First-principles data

formula; symmetry; theory; result; lab value
PbNa4Ge2S6; C2, monoclinic; HSE06; "theoretical direct gap Eg^dir 2.80 eV; theoretical band gap including spin-orbit coupling 2.48 eV; theoretical SOC-corrected minimum direct gap 2.64 eV"; PbNa4Ge2S6 (monoclinic): band gap = 2.43 eV
yavapaiite-type BaHfP2O8; -; HSE06; "theoretical direct gap Eg^dir 6.91 eV; theoretical band gap including spin-orbit coupling 6.81 eV; theoretical SOC-corrected minimum direct gap 6.90 eV"; -
AlNa3Te3; P2_1/c, monoclinic; HSE06; "theoretical direct gap Eg^dir 2.99 eV; theoretical band gap including spin-orbit coupling 2.76 eV"; -
Cr2PbRb2O8; R-3m, rhombohedral; HSE06; "theoretical direct gap Eg^dir 3.86 eV; theoretical band gap including spin-orbit coupling 3.42 eV; theoretical SOC-corrected minimum direct gap 3.63 eV"; -